We ran DFT-r2SCAN on orthorhombic FeNi4 (Immm) and found that its interband contribution to ε_2 at 3 eV is 13 and its interband contribution to ε_2 at 5 eV is 4.8.

We ran r2SCAN with HSE06 band edges on a vacant zinc site in rhombohedral Zn4SeS3 (R3m) (Wyckoff site 3a, x = 0, y = 0, z = 0) and found that its charge-state transition level (2+/0) referenced to the VBM is 0.11 eV, its charge-state transition level (2+/0) under the CBM is 2.61 eV, its acceptor ionization energy (0/-) is 0.58 eV, its charge-state transition level (0/-) under the CBM is 2.14 eV, its charge-state transition level (-/2-) referenced to the VBM is 0.87 eV and its charge-state transition level (-/2-) under the CBM is 1.85 eV.

When trigonal Ga9NAs8 (P31m) is calculated with GFN1-xTB (tight binding), the polycrystalline shear modulus in the Voigt-Reuss-Hill approximation is 30.12 GPa, the E_Hill is 77.26 GPa, the elastic modulus C11 is 103.9 GPa, the elastic modulus C12 is 40.67 GPa, the elastic modulus C13 is 33.04 GPa and the elastic modulus C33 is 112.2 GPa.

We ran DFT-r2SCAN on Hg2TeO3 (Pma2) (remark: signs depend on the cell's orientation) and found that its second-order non-linear optical coefficient d33 is 12.9 pm/V, its second-order non-linear optical coefficient d32 is 2.57 pm/V and its second-order non-linear optical coefficient d31 is 1.79 pm/V.

We ran DFT-r2SCAN on rhombohedral RbSbF6 (R-3) and found that its volume per atom is 16.1 Å^3/atom.

We ran HSE06 + SOC on holes in SrS3 (Aea2) and found that its S at carrier concentration 1e+18 cm⁻³ and T = 900 K is 598 μV/K, its S at carrier concentration 1e+19 cm⁻³ and T = 900 K is 401 μV/K, its S at carrier concentration 1e+20 cm⁻³ and T = 900 K is 211 μV/K and its S at carrier concentration 1e+21 cm⁻³ and T = 900 K is 72 μV/K.

We ran DFT-r2SCAN on HgBeS2 (Pmn21) and found that its wavenumber of the highest-lying longitudinal polar phonon is 590 cm^-1.

We ran HSE06 + SOC on the Al0.0625Ga0.9375As0.4375Sb0.5625/Al0.5625In0.4375As heterojunction, coherently strained to (001)-oriented InP and found that its electron barrier from Al0.0625Ga0.9375As0.4375Sb0.5625 into Al0.5625In0.4375As is 0.0224 eV, its hole barrier from Al0.0625Ga0.9375As0.4375Sb0.5625 into Al0.5625In0.4375As is 0.728 eV, its computed band gap of Al0.0625Ga0.9375As0.4375Sb0.5625 is 0.777 eV and its computed band gap of Al0.5625In0.4375As is 1.53 eV.

When a nickel substitutional on lithium in tetragonal Li2CaGeO4 (I-42m) is calculated with r2SCAN with HSE06 band edges, the zero-phonon line for hole capture in charge state 0 is 3.56 eV, the relaxation energy for hole capture in charge state 0 is 1.12 eV, the average phonon energy ⟨ħω⟩ for hole trapping at a defect of charge 0 is 58 meV, the lower-bound Huang-Rhys factor for capture of a hole by the defect with charge 0 is 19.2, the classical hole capture barrier (q = 0) is 1.34 eV and the photoluminescence peak energy for radiative recombination of a valence-band hole with the defect in charge state 0 is 2.44 eV.

We ran DFT-HSE06 on K2NiF4-type Rb2MgF4 and found that its computed direct gap E_g^dir is 8.74 eV and its computed band-gap energy (incl. SOC) is 8.59 eV.

When γ-Mg2GeO4 is calculated with DFT-r2SCAN, the main component V_zz of the EFG tensor at Mg is 0.94 ×10²¹ V/m², the asymmetry parameter of the electric field gradient at Mg is 0.00, the Mg quadrupolar coupling magnitude is 4.50 MHz, the max. NQR freq. (Mg) is 1.35 MHz, the main component V_zz of the EFG tensor at Ge is 0.00 ×10²¹ V/m² and the main component V_zz of the EFG tensor at O is 11.3 ×10²¹ V/m².

When orthorhombic La4NiGa3 (Pmm2) is calculated with DFT-r2SCAN, the main component V_zz of the EFG tensor at Ni is -5.63 ×10²¹ V/m², the asymmetry parameter of the electric field gradient at Ni is 0.91, the Ni quadrupolar coupling magnitude is 22.0 MHz and the max. NQR freq. (Ni) is 12.5 MHz.

We ran DFT-r2SCAN on orthorhombic TaW3Mo4Ru4Pt4 (Immm) (biaxial ε_∥ = -4.5%, (001) plane) and found that its electronic density of states near the Fermi level (within about 0.4 eV) is 0.647 states/eV per atom, its strain-induced change in total energy is 107.3 meV atom⁻¹ and its mean biaxial stress (tension positive) is -26.68 GPa.

We ran DFT-r2SCAN on hexagonal BeO (P63/m) and found that its one-dimensional r.m.s. amplitude of vibration of beryllium atoms at 298 K is 0.069 Å and its one-dimensional r.m.s. amplitude of vibration of oxygen atoms at 298 K is 0.062 Å.

We ran DFT-r2SCAN on Ag2Cr2SnS6 (C2/m) (at 300 K) and found that its lattice thermal conductivity κ_L is 5.8 W m⁻¹ K⁻¹, its isotopically pure lattice thermal conductivity is 5.9 W m⁻¹ K⁻¹, its lattice thermal conductivity at a grain size of 100 nm is 3.5 W m⁻¹ K⁻¹, its lattice contribution to the thermal diffusivity is 3.5 mm²/s, its volumetric heat capacity at constant volume is 1.66 MJ/(m³ K) and its heat-capacity-weighted phonon–phonon linewidth in per cent of frequency is 3.2.

We ran DFT-HSE06 on Ag6Cd3Sb4Se9S3 (R3) and found that its computed energy band gap is 1.53 eV.